First-principles data

Compound, Symmetry, System, Method, Remark, Result
fcc Zr(110) surface, -, thickness t = 7.9 Å, GGA-PBEsol, -, N(E) within ~0.2 eV of E_F 1.519 states/eV per atom
InPt5Pd2, I4/mmm, -, LDA+SOC, -, N(E) within ~0.2 eV of E_F 1.077 states/eV per atom
Sr-Mg-Zn compound Sr₂MgZn, -, "(110)-oriented slab, approx. thickness 8 Å, Ga instead of the outermost Mg", GGA-PBEsol, doubtful, N(E) within ~0.2 eV of E_F 1.035 states/eV per atom
Sc-Ru-Pd compound Sc₂RuPd, P4/mmm, -, BEEF-vdW, doubtful, N(E) within ~0.2 eV of E_F 0.341 states/eV per atom
La₄PtPS₂, P2/m, -, r²SCAN, -, N(E) within ~0.2 eV of E_F 0.696 states/eV per atom
Ti₃C₂N, I4/mmm, -, GGA-PBEsol, -, N(E) within ~0.2 eV of E_F 0.265 states/eV per atom; arithmetic mean of the Voigt and Reuss shear moduli 206.9 GPa; Hill Young's modulus E_H 497.6 GPa; elastic stiffness c11 542.2 GPa; elastic stiffness c12 165.5 GPa; elastic stiffness c13 126.6 GPa
MnIr2Al4, -, "(0001) film, about 13 Å thick (on the ordered crystal's own axes), with In for the outermost Al", DFT-LDA, -, N(E) within ~0.2 eV of E_F 0.493 states/eV per atom; spin polarization around the Fermi energy -34.62 %; highest spin magnetic moment among all atomic sites 2.905 Bohr magnetons
Ta-Nb-Ni-Al compound TaNbNiAl, F-43m, fixed TaMoNiAl cell, r²SCAN+rVV10, -, N(E) within ~0.2 eV of E_F 1.308 states/eV per atom; mean magnitude of the group velocity on the Fermi surface 2.338 10⁵ m/s; highest spin magnetic moment among all atomic sites 0.001 Bohr magnetons